Q: What does r2SCAN give for Sr2Ni3AgSb4 in P-4m2 (remark: metallic, and in good metals electrons carry most of the heat)?
A: The B/G ratio is 2.51, the longitudinal speed of sound is 4.07 km s⁻¹, the speed of sound (transverse waves) is 2.07 km s⁻¹, the average speed of sound is 2.32 km s⁻¹, the Debye temperature θD is 247 K and the κ_min is 0.59 W/m-K.

Q: What does r2SCAN give for CdBeSe2 in Pna21?
A: The computed Eg^dir is 2.38 eV.

Q: What does r2SCAN give for orthorhombic Sr6AgZn5 in Cmmm, orthorhombic?
A: The reflectance at 450 nm is 53 %, the reflectance at 550 nm is 56 %, the reflectance at 633 nm is 54 % and the reflectance at 650 nm is 55 %.

Q: What does PBEsol give for cubic MnZn3Pt12 in Im-3m, cubic?
A: The electronic density of states near the Fermi level (within about 0.4 eV) is 0.766 states/eV per atom, the spin polarization around the Fermi energy is 10.94 %, the Hill-averaged shear modulus GH is 85.79 GPa, the Young's modulus (Voigt–Reuss–Hill average) is 230.6 GPa, the elastic tensor component C11 is 324.3 GPa and the elastic tensor component C12 is 207.8 GPa.

Q: What does r2SCAN+rVV10 give for triclinic LiNpSn2Cl8 in P-1, triclinic?
A: The magnetic moment per atom is 0.33 μ_B/atom.

Q: What does r2SCAN give for monoclinic Cu2HfTe2Se in C2/m, monoclinic (temperature: 300 K)?
A: The cubic-to-harmonic force ratio in percent at classical thermal displacements is 21, the 4ph percentage of the scattering rate of heat-carrying modes is 7 and the percentage of κ_lat carried by phonon coherences is 4.

Q: What does r2SCAN give for rhombohedral SrNiIrCu in R3m, rhombohedral?
A: The bulk elastic modulus is 92 GPa.

Task: estimate the r2SCAN+U result for orthorhombic Mn2PtO6 in Pbcn, orthorhombic.
Answer: E_form -1.44 eV per atom

Q: What does r2SCAN+rVV10 give for orthorhombic Al3Te3I in Pnma, orthorhombic?
A: The m*_DOS (electrons) is 0.48 mₑ, the effective DOS Nc (T = 300 K) is 8.4e+18 cm^-3, the energy distance from the lowest conduction band to the next is 0.00 eV, the mh* is 3.8 mₑ, the hole DOS mass mdh is 5.8 mₑ and the 300 K effective density of valence-band states NV is 3.5e+20 cm^-3.

Q: What does WC give for the (110) surface of Li2SiO3 in Cmc21 (14.0 Å film) (remark: doubtful: it includes the strain energy of another functional's geometry)?
A: The surface energy is 0.97 J/m^2.

Q: What does r2SCAN+rVV10 give for tetragonal GaPH4Cl4 in I41/a, tetragonal?
A: The energy above the convex hull is 9 meV per atom, the E_coh is 2.90 eV per atom and the ρ_calc is 2.07 g/cm³.

Task: estimate the r2SCAN+rVV10 result for R-3m NaHF2(01-12) on P2/c InTaO4(010).
Answer: work of separation (WoS) 0.617 J/m^2, smallest cross-interface atomic separation 2.19 Å and interfacial dipole -0.914 eV

Q: What does r2SCAN give for LaNiIrGa2 in P4/nmm?
A: The ratio of absorption cross-section to particle volume for a small sphere suspended in water at wavelengths of 400 to 700 nm is 17 μm²/μm³ and the ratio of absorption cross-section to particle volume for a small sphere suspended in water at wavelengths of 700 to 1350 nm is 5.7 μm²/μm³.

Q: What does r2SCAN give for tetragonal LaAgGa6 in P4/mmm, tetragonal (remark: metallic, and in good metals electrons carry most of the heat)?
A: The electronic thermal conductivity κe at room temperature estimated using the Wiedemann-Franz law is 34 W/m-K, the B/G ratio is 2.11, the longitudinal speed of sound is 4.24 km s⁻¹, the speed of sound (transverse waves) is 2.29 km s⁻¹, the average speed of sound is 2.55 km s⁻¹, the Debye temperature θD is 281 K and the κ_min is 0.67 W/m-K.

Q: What does r2SCAN+U shifted to the HSE06 gap give for cubic Mg31NiO32 in Pm-3m, cubic?
A: The threshold energy for direct absorption of 10 per micrometer is 7.11 eV, the linear absorption coefficient (direct transitions, 589 nm) is 0.00 per μm and the photovoltaic efficiency limit of a 0.5 μm film from direct optical transitions is 0.0 %.

Task: estimate the r2SCAN result for trigonal Pt2In3 in P-3m1, trigonal.
Answer: V/N 20.1 A^3/atom

Task: estimate the r2SCAN0 result for cubic Ba8MnZr7O24 in Pm-3m, cubic.
Answer: computed E_gap 4.30 eV

Task: estimate the the study of a defect in HSE06 (with r2SCAN+rVV10's lattice and size correction) result for a substitutional Mo impurity at the Bi site in triclinic Ca2Bi10O17 in P1, triclinic.
Answer: donor level below the CBM (HSE06) 0.61 eV, defect acceptor ionization energy EA − EV calculated with HSE06 2.97 eV and deepest defect level from the nearest band edge (HSE06) 1.49 eV

Task: estimate the r2SCAN+rVV10 result for CuGaIBr3 in P1.
Answer: energy above the convex hull 4 meV per atom, E_coh 2.85 eV per atom, ρ_calc 4.62 g/cm³ and ΔEf with SOC -0.668 eV per atom

Task: estimate the HSE06 result for TiNbNiAl5 in P2.
Answer: electronic density of states near the Fermi level (within about 0.2 eV) 0.440 states/eV per atom

Task: estimate the r2SCAN result for rhombohedral Ba4SrIn2 in R-3m, rhombohedral.
Answer: V/N 45.2 A^3/atom

Task: estimate the r2SCAN result for Ba2MgIn3 in Cm (-1.5% biaxial strain in the (001) plane).
Answer: electronic density of states near the Fermi level (within about 0.2 eV) 0.477 states/eV per atom, strain energy Es 3.362 meV per atom and mean in-plane stress (negative in compression) -1.136 GPa

Task: estimate the r2SCAN+U result for triclinic Li2V2P6O18·14H2O in P1, triclinic.
Answer: V/N 9.2 A^3/atom

Q: What does HSE06 give for F-43m AlAs(100) on F-43m GaAs(100), fit 2?
A: The valence-band edge of AlAs above that of GaAs is -0.54 eV.
Experiment gives the interface of GaAs with AlAs a valence band offset of 0.56 eV (GaAs's edge is the higher).

Q: What does r2SCAN+DMFT at 600 K with a fixed double counting, paramagnetic give for orthorhombic BaCo5As3 in Cmcm, orthorhombic?
A: The band gap of the paramagnetic state from DMFT is 0.0 eV, the largest DMFT instantaneous on-site magnetic moment (z component) is 1.48 μ_B and the largest screened local moment along one axis from paramagnetic DMFT is 0.42 μ_B.

Task: estimate the r2SCAN+rVV10 result for AlF3 (10-11)/Ca3BN3 (110).
Answer: work of separation (WoS) 1.83 J/m^2, smallest cross-interface atomic separation 1.84 Å and interfacial dipole 5.05 eV

Q: What does HSE06 give for a substitutional Te impurity at the Br site (next to 1 Fe) in tetragonal Cs3FeBr5 in I4/mcm, tetragonal (1 out of 20)?
A: The computed largest gap near EF is 2.373 eV, the computed energy gap between occupied and unoccupied states is 2.373 eV, the net spin magnetisation per cell is 17 μ_B and the maximum local spin moment is 3.850 μ_B.

Task: estimate the r2SCAN+rVV10 result for orthorhombic BaGa4Te7 in Pmn21, orthorhombic.
Answer: shear modulus G 12 GPa and modulus of elasticity 31 GPa

Q: What does HSE06 give for a substitutional Cl impurity at the O site in melt-quenched amorphous Al3NO3 (avg. over sites) (remark: this method missed its lab check in oxides; a learned potential made the glass; only 1 of 6 sites gave a value)?
A: The 0 → +1 charge transition level above the valence band top, atoms fixed in the relaxed structure of charge state 0 is 1.88 eV and the vertical defect level below Ec, charge state 0 to +1 is 2.79 eV.

Q: What does PBEsol give for TiCrRu4Ir2 in Cmmm?
A: The E_form is -0.22 eV per atom.

Task: estimate the N12 result for KB2NbO6 in R-3.
Answer: lowest ω_opt(Γ) (< 0 if imaginary) 102.0 1/cm, mean high-frequency relative permittivity 3.497, isotropically averaged refractive index n(λ → ∞) 1.870 and birefringence (ne − no) -0.369

Q: What does HSE06 give for the (201) face of monoclinic In2GeS4 in C2/m, monoclinic (S-terminated, with S and In beneath, from the bulk band edges)?
A: The E_vac − E_CBM is 4.28 eV.